1. CeHf₃O₈ in No. 2, oxygen self-interstitial: r2SCAN with HSE06 band edges luminescence band width at 300 K for capture of an electron by the defect with charge -1 0.72 eV
2. BaWS4 in P21/c: r2SCAN+rVV10 elastic stiffness C11 67.7 GPa, elastic stiffness C12 16.0 GPa, elastic stiffness C13 20.3 GPa, elastic stiffness C22 56.3 GPa, elastic stiffness C23 10.4 GPa, elastic stiffness C33 52.0 GPa
3. chromium(III) sulfide in No. 167: r²SCAN density of states effective mass for electrons 4.5 mₑ, effective DOS Nc (T = 300 K) 2.4e+20 cm^-3, spacing of the two lowest conduction bands in the spin channel of the CBM 0.00 eV, energy separation to the opposite-spin conduction band minimum 0.33 eV, hole mass 0.95 mₑ, valence-band density-of-states effective mass 0.55 mₑ
4. Ga₃Ir₂Sr₃ in No. 63: r²SCAN ħω_p (intraband, unscreened) 2.70 eV, smallest eigenvalue of the unscreened plasma frequency tensor 1.49 eV, energy of the lowest plasmon mode 12.08 eV, Q_LSP (−ε′/ε″) at 633 nm 0.02, opaque-surface solar absorptance α_sol 44 %, T_lum (film thickness 10 nm) 31 %